Compound & Space group & System & Functional & Remark & Result & experiment \\
\hline
C$_{11}$H$_{10}$Cl$_2$N$_4$OZn & Fdd2, No. 43 & - & r2SCAN+rVV10 & - & stiffness coefficient c$_{44}$ 6.9 GPa; stiffness coefficient c$_{55}$ 4.5 GPa; stiffness coefficient c$_{66}$ 4.5 GPa & - \\
Dy$_{15}$AsO$_{24}$ & R3, No. 146 & - & HSEsol & 4f levels left out & calculated direct gap E$_g$^dir 4.32 eV; calculated SOC-corrected band gap 4.23 eV & - \\
monoclinic Bi$_2$Pd & - & - & r²SCAN & - & resistivity–mean free path product along the worst axis 24.0 ×10⁻¹⁶ Ω m² & - \\
Ba$_3$RbSbO$_6$ & R-3c, No. 167 & - & r²SCAN & - & electric field gradient V$_{zz}$ at O 8.66 ×10²¹ V/m²; (V$_{xx}$ − V$_{yy}$)/V$_{zz}$ at the O site 0.20; O quadrupolar coupling magnitude 5.36 MHz; highest NQR transition frequency for O 1.59 MHz & - \\
sodium nickel aluminum fluoride (NaNiAlF$_6$) & P4$_2$nm, No. 102 & - & r2SCAN+U & - & calculated VBM–CBM gap 5.40 eV & - \\
In$_2$Ge$_2$O$_7$ & Fd-3m, No. 227 & P$_\text{O}$ (2-fold site), substitution level 1/28 & MACE-MPA-0 (machine-learned potential) & - & substitution energy 5.63 eV & - \\
magnesium zinc selenide (MgZnSe$_2$) & I-42d, No. 122 & Ni$_\text{Mg}$ & HSE06 & - & charge-state transition level (0/-) referenced to the VBM 2.25 eV; charge-state transition level (0/-) under the CBM 0.81 eV & - \\
mercury magnesium zinc sulfide (Hg$_2$MgZn$_3$S$_6$) & Cm, No. 8 & - & PET-OMat-S (machine-learned potential) & without LO-TO splitting & maximum zone-center phonon frequency (no LO-TO splitting) 342 cm⁻¹ & - \\
magnesium gallium arsenide (MgGaAs) & Cmcm, No. 63 & - & r²SCAN & metallic, and in good metals electrons carry most of the heat & ratio of bulk modulus to shear modulus 2.03; speed of sound (longitudinal) 4.80 km s⁻¹; sound velocity v$_T$ (shear mode) 2.62 km s⁻¹; mean sound speed 2.92 km s⁻¹; Debye temperature (Θ$_D$) 318 K; minimum lattice contribution to the thermal conductivity 0.75 W m⁻¹ K⁻¹ & - \\
Pnma GeS (001)/P2$_1$/c Ba$_3$As$_{14}$ (010), lattice match 2 & - & - & r2SCAN+rVV10 with HSE06 band edges & - & valence-band offset (GeS minus Ba$_3$As$_{14}$) 0.287 eV; conduction-band offset (GeS minus Ba$_3$As$_{14}$) 0.217 eV & - \\
YMgGa3 & Cmcm & - & r²SCAN & - & number of 4d electrons per yttrium atom in filled states 2.0; yttrium 4d band centre (filled states only, Fermi level at zero) -2.14 eV; number of 4s electrons per gallium atom in filled states 1.1; gallium 4s band centre (filled states only, Fermi level at zero) -6.91 eV; number of 4p electrons per gallium atom in filled states 2.6; gallium 4p band centre (filled states only, Fermi level at zero) -2.78 eV & - \\
barium bismuth scandium oxide (Ba$_2$BiScO$_5$) & Cmc2$_1$, No. 36 & - & r²SCAN & - & hole effective mass along the c axis 6.1 m_e; effective hole mass parallel to a 6.2 m_e; hole effective mass along b 9.4 m_e & - \\
intermetallic Cu$_2$Zn$_3$ & P-3m1, No. 164 & - & r²SCAN & - & heat of formation -0.04 eV per atom & Cu2Zn3 (phase not stated): formation enthalpy = -16 kcal/mol, or -0.139 eV/atom (298 K) \\
I4/mmm Ca$_4$P$_2$O (001)/R3m Ga$_3$PO$_7$ (11-20) interface & - & - & r2SCAN+rVV10 & - & ideal work of separation (W$_{sep}$) 2.66 J/m²; shortest nearest-neighbor distance across the interface 2.20 Å & - \\
thallium titanium fluoride (Tl$_2$TiF$_6$) & P-3m1, No. 164 & - & r²SCAN & - & electric field gradient V$_{zz}$ at Tl 1.00 ×10²¹ V/m²; (V$_{xx}$ − V$_{yy}$)/V$_{zz}$ at the Tl site 0.00; electric field gradient V$_{zz}$ at Ti 1.11 ×10²¹ V/m²; (V$_{xx}$ − V$_{yy}$)/V$_{zz}$ at the Ti site 0.00; Ti quadrupolar coupling magnitude 6.64 MHz; highest NQR transition frequency for Ti 1.42 MHz & - \\
Ca4H6BrCl & C2/m & - & LDA & - & calculated VBM–CBM gap 1.28 eV & - \\
magnesium aluminum oxide (MgAl$_{10}$O$_{16}$) & R3m, No. 160 & - & r²SCAN & - & bulk elastic modulus 208 GPa & - \\
intermetallic FeRh$_3$Al$_4$ & P4/mmm, No. 123 & - & r²SCAN & - & elastic shear modulus 111 GPa; Young's modulus 279 GPa & - \\
intermetallic Zr$_5$Al & Cm, No. 8 & - & r²SCAN & - & CIELAB lightness L* 80; CIELAB a* (+ red, − green) 1; CIELAB b* 1; CIELAB chroma C* 2 & - \\
calcium palladium gallium silicide (CaPd$_2$GaSi) & P4/nmm, No. 129 & - & r²SCAN & - & elastic shear modulus 29.6 GPa; Young's modulus 81.2 GPa; Poisson ratio 0.37; density 6.45 g cm⁻³; incompressibility K 105 GPa; A$_U$ 0.51 & - \\
intermetallic Ru$_7$Co & P-6m2, No. 187 & Fe$_\text{Ru}$ (site 4 of 4), doped with 14.3% iron & PBEsol & - & density of electronic states g(E) within roughly 0.4 eV on either side of the Fermi level 1.041 states/eV per atom; spin polarization near E$_F$ -5.13 %; total spin magnetic moment of the cell 2.83 μ_B; largest on-site spin moment 1.894 μ_B & - \\
Gd$_3$Si$_5$/Si (001), with W segregated at the interface & - & - & r2SCAN with HSE06 band edges & this method failed its lab check; 4f levels left out & n-type Schottky barrier 0.47 eV; p-type Schottky barrier 0.65 eV & - \\
zirconium scandium antimonide (ZrScSb) & P4/nmm, No. 129 & - & r²SCAN & - & V/N 22.4 Å3/atom & - \\
Ca3W2N6 & I4/mmm & electrons & HSE06+SOC & - & peak relaxation-time-normalized power factor at 600 K 1.5 ×10¹⁰ W/(m K² s); peak relaxation-time-normalized power factor at 900 K 3.0 ×10¹⁰ W/(m K² s) & - \\
CsRbZn2SbP & P-3m1 & - & HSEsol & - & calculated min. direct gap 0.427 eV & - \\
niobium molybdenum antimonide (Nb$_5$MoSb$_2$) & P-4m2, No. 115 & - & r²SCAN & - & V/N 18.0 Å3/atom & - \\
Im-3m Ta (110)/P2$_1$/c LaVO$_4$ (010) interface & - & - & r2SCAN+rVV10 & this method failed a lab check: work of separation & ideal work of separation (W$_{sep}$) 2.22 J/m² & - \\
amorphous Si57Hf29Pb14 oxide & - & - & r2SCAN+rVV10 & a learned potential made the glass & density 5.06 g cm⁻³ & - \\
intermetallic Ni$_2$CuAl$_4$ & R-3m, No. 166 & - & r²SCAN & metallic, and in good metals electrons carry most of the heat & ratio of bulk modulus to shear modulus 2.13; speed of sound (longitudinal) 6.66 km s⁻¹; sound velocity v$_T$ (shear mode) 3.58 km s⁻¹; mean sound speed 4.00 km s⁻¹; Debye temperature (Θ$_D$) 503 K; minimum lattice contribution to the thermal conductivity 1.4 W m⁻¹ K⁻¹ & - \\
NASICON-type AgTi$_2$P$_3$O$_{12}$ & - & - & r²SCAN & - & highest polar LO phonon frequency 1242 cm⁻¹ & - \\
barium manganese tantalum oxide (Ba$_2$MnTaO$_6$) & I4/mmm, No. 139 & - & r2SCAN+U & - & stiffness coefficient c$_{11}$ 330 GPa; stiffness coefficient c$_{12}$ 101 GPa; stiffness coefficient c$_{13}$ 92.2 GPa; stiffness coefficient c$_{33}$ 168 GPa; stiffness coefficient c$_{44}$ 93.0 GPa; stiffness coefficient c$_{66}$ 90.7 GPa & - \\
Ho(CH$_3$ON)$_2$(HCO$_2$)$_3$ & C2, No. 5 & - & r²SCAN & - & ε$_∞$ 2.56; ε$_{ion}$ 3.69; refraction index 1.60; optical birefringence 0.043; sub-gap reflectivity R 0.053; electronic polarizability 19.9 Å³ per formula unit & - \\